HSE06 predicts that tetragonal molybdenum monoboride has a volume of the unit cell of 162.2 Å³ and a number of formula units Z of 8.

GGA-PBEsol gives CsSnTe2 in I4/mcm a volume of the unit cell (16 atoms) of 607.8 Å³.

r²SCAN predicts that rhombohedral Sn2Rb2O3 in R-3m has a volume of the unit cell (hexagonal axes) of 491.8 Å³ and a number of formula units Z of 3.

GGA-PBEsol predicts that rhombohedral ZnHg2Cd2Se5 in R3m has a volume of the unit cell (hexagonal axes) of 816.6 Å³, a number of atoms in the cell of 30 and a volume per atom of 27.22 Å³.

r²SCAN gives tetragonal Zn3S2F2 in I-4m2 a volume of the unit cell of 472.4 Å³ and a number of atoms in the cell of 28.

GGA-PBEsol gives tetragonal AlGaSc3N5 in I4mm a volume of the unit cell of 207.4 Å³ and a number of atoms in the cell of 20.

GGA-PBEsol predicts that Y2MoFe3 in P63/mmc has a volume of the unit cell of 191.6 Å³, a number of formula units Z of 2 and a volume per atom of 15.97 Å³.

r²SCAN gives hexagonal Ga2Fe6B in P-62m a volume of the unit cell of 104.3 Å³, a number of formula units Z of 1 and a volume per atom of 11.59 Å³.

r²SCAN gives rhombohedral Hf3SrP4 in R-3m a volume of the unit cell (hexagonal axes, Z = 3) of 481.2 Å³.

r2SCAN+U gives orthorhombic TiMnCaSrO6 in Pma2 a volume of the unit cell of 223.0 Å³ and a number of formula units Z of 2.

SG4 gives hexagonal Sb3S4 in P6_3/m a volume of the unit cell (Z = 2) of 330.4 Å³.

r2SCAN+rVV10 predicts that tetragonal Ni2AuW in I-4m2 has a volume of the unit cell (Z = 2) of 105.4 Å³ and a volume per atom of 13.17 Å³.

GGA-PBEsol predicts that rhombohedral AlGa2LuO6 in R3 has a volume of the unit cell (hexagonal axes) of 307.6 Å³ and a number of atoms in the cell of 30.

r²SCAN predicts that Y2Hf2O5Se2 in I4/mmm has a volume of the unit cell (22 atoms) of 378.8 Å³ and a volume per atom of 17.22 Å³.

r2SCAN+rVV10 predicts that cubic RhAsO in P2_13 has a volume of the unit cell (Z = 4) of 158.4 Å³.

r²SCAN gives SrPdAuAs2 in P4/nmm a volume of the unit cell (Z = 2) of 209.3 Å³.

r²SCAN gives orthorhombic ZnCaO2 in Pnma a volume of the unit cell of 190.2 Å³ and a number of formula units Z of 4.

r2SCAN+rVV10 gives tetragonal Co2FeTi2Sb2 in P-4m2 a volume of the unit cell of 105.4 Å³ and a number of atoms in the cell of 7.

HSE06 predicts that orthorhombic Al2Mg3Co6Si in Immm has a volume of the unit cell (Z = 2) of 279.4 Å³.

r2SCAN+U predicts that orthorhombic Mn4Sr4O11 in Amm2 has a volume of the unit cell (Z = 2) of 478.0 Å³.

PBE+D3 gives monoclinic C2GeSi in C2/m a volume of the unit cell of 180.5 Å³, a number of formula units Z of 4 and a volume per atom of 11.28 Å³.

optB88-vdW predicts that orthorhombic PdPtSi2 in Pmc2_1 has a volume of the unit cell of 124.1 Å³ and a number of atoms in the cell of 8.

optB88-vdW gives orthorhombic CrTa7 in Cmmm a volume of the unit cell (Z = 2) of 278.0 Å³.

GGA-PBEsol predicts that cubic strontium hexafluorozirconate in Fm-3m (remark: doubtful) has a volume of the unit cell of 688.0 Å³, a number of formula units Z of 4 and a volume per atom of 21.50 Å³.

rigid-ion Morse (force field) gives cubic BaZrO3 in Pm-3m a volume of the unit cell of 73.89 Å³, a number of formula units Z of 1 and a volume per atom of 14.78 Å³.

r2SCAN+rVV10 predicts that rhombohedral Pb3SeO6 in R-3 has a volume of the unit cell (hexagonal axes) of 432.3 Å³ and a number of formula units Z of 3.

r2SCAN+U gives monoclinic CoICl in Cc a volume of the unit cell (Z = 4) of 408.4 Å³ and a volume per atom of 34.03 Å³.

GGA-PBEsol predicts that tetragonal ZrHfBa2O6 in P4/mmm has a volume of the unit cell of 145.3 Å³ and a number of atoms in the cell of 10.

r2SCAN+U predicts that orthorhombic AgMg2NiFe2O10B2 in Pbam has a volume of the unit cell of 356.8 Å³ and a number of atoms in the cell of 36.

r²SCAN gives Ba2In2Si3O10S in Pca21 a volume of the unit cell (Z = 4) of 1081 Å³.

r²SCAN gives Ta3Ni in Pm-3n a volume of the unit cell (8 atoms) of 129.9 Å³ and a volume per atom of 16.24 Å³.

r²SCAN predicts that rhombohedral Zn4Cd2S5Se in R3m has a volume of the unit cell (hexagonal axes) of 790.0 Å³ and a number of formula units Z of 3.